Computed values

HSE06+D3 gives the calcium zinc arsenide CaZn2As2 (space group #164) a unit cell volume of 99.65 Å³, a number of atoms in the cell of 5 and a volume per atom of 19.93 Å³.

r2SCAN meta-GGA gives HfSi (space group Cmmm) a unit cell volume (Z = 2) of 69.88 Å³.

r2SCAN meta-GGA gives SrTe2 (space group C2/c) a unit cell volume (12 atoms) of 442.9 Å³.

DFT (PBE) predicts that PbSe (space group R-3) has a volume of the conventional unit cell (hexagonal axes) of 1233 Å³ and a number of formula units Z of 18.

r2SCAN meta-GGA predicts that La2O5Si (space group #15) has a cell volume V (64 atoms) of 987.5 Å³.

MACE-MPA-0 (machine-learned potential) predicts that Cd2SeTe3Zn2 (space group #115) has a cell volume of 251.5 Å³, a number of atoms in the cell of 8 and a volume per atom of 31.44 Å³.

DFT (PBEsol) predicts that intermetallic Ru7Rh (space group #187) has a unit cell volume of 106.7 Å³ and a number of atoms in the cell of 8.

r2SCAN+SOC predicts that CLaMo2Si2 (space group #123) has a volume of the unit cell of 98.31 Å³ and a number of formula units Z of 1.